Computed values

Within HSE06+SOC, hole carriers in HgZnSe2 (Pmn2_1) is found to have a largest ratio of power factor to scattering time at 300 K of 4.0 ×10¹⁰ W/(m K² s), a largest ratio of power factor to scattering time at 600 K of 11 ×10¹⁰ W/(m K² s) and a largest ratio of power factor to scattering time at 900 K of 22 ×10¹⁰ W/(m K² s).

NbIrP (P-62m) was studied in r²SCAN, where its DOS at the Fermi level equals 0.59 per eV per atom.

Within r²SCAN, Ba3Lu2O6 (I4/mmm) is found to have a band-gap shift per unit pressure of -1.1 meV/GPa, a computed hydrostatic deformation potential of the gap (dE_g/dlnV) of 0.10 eV, a computed direct-gap volume deformation potential aV of -2.63 eV and a bulk modulus B of 96.4 GPa.

Within r²SCAN, La2IrSn4 (Amm2) is found to have a resistivity–mean free path product along the worst axis of 59.5 ×10⁻¹⁶ Ω m².